Computed values

Calculations on a-Mg₀.₅Y₀.₅O₁.₀₇N₀.₁₂/4H-SiC with r²SCAN (remark: a learned potential made the glass) yield an insulator density of 4.12 g/cm3 and a relative permittivity of the insulating film at optical frequencies of 3.66.
Calculations on a-B₀.₉Be₀.₁O₁.₄₅/GaN with r²SCAN (remark: a learned potential made the glass) yield an insulator density of 1.626 g/cm3 and a relative permittivity of the insulating film at optical frequencies of 2.007.
With r²SCAN, we obtain for a-Zr₀.₆Pr₀.₄O₁.₈/ML WSe₂ (remark: a learned potential made the glass; this method failed its lab check) an insulator density of 5.709 g/cm3 and a relative permittivity of the insulating film at optical frequencies of 4.284.
Calculations on a-Ga₂Zn₂O₅/ML MoS₂ with r²SCAN (remark: a learned potential made the glass; this method failed its lab check) yield an insulator density of 5.044 g/cm3 and a relative permittivity of the insulating film at optical frequencies of 3.634.
Calculations on a-La₀.₇Zr₀.₃O₁.₆₅/4H-SiC with r²SCAN (remark: a learned potential made the glass) yield an insulator density of 5.916 g/cm3 and a relative permittivity of the insulating film at optical frequencies of 4.278.
With r²SCAN, we obtain for a-HfO₂/Si (remark: a learned potential made the glass; this method failed its lab check) an insulator density of 8.912 g/cm3 and a relative permittivity of the insulating film at optical frequencies of 4.128.
With r²SCAN, we obtain for a-Sc₀.₆Y₀.₄O₁.₅/ML MoS₂ (remark: a learned potential made the glass; this method failed its lab check) an insulator density of 4.289 g/cm3 and a relative permittivity of the insulating film at optical frequencies of 4.027.